Simulation summary

Ta2MoVC4 (C2/m) by r²SCAN -> cell volume V 167.3 Å³, number of atoms in the cell 16
HfW3C2 (P63/mmc) by PBEsol -> cell volume V (Z = 2) 158.1 Å³, volume per atom 13.17 Å³
CdGe2Br6 (P-3m1) by LDA -> cell volume V 246.5 Å³, number of formula units Z 1
K2LiCoH6 (R-3m) by r2SCAN+rVV10 -> cell volume V (hexagonal axes) 669.0 Å³, number of atoms in the cell 60
K2TiWO6 (P4/mmm) by PET-OMat-S (machine-learned potential) -> cell volume V (Z = 1) 126.1 Å³
cherepanovite (RhAs) by HSE06 -> cell volume V 122.2 Å³, number of formula units Z 4
Ir3Co (Pm-3m) by LDA -> cell volume V 52.11 Å³, number of formula units Z 1
Ru2AlSi2 (P4/mmm) by r²SCAN -> cell volume V (Z = 1) 69.80 Å³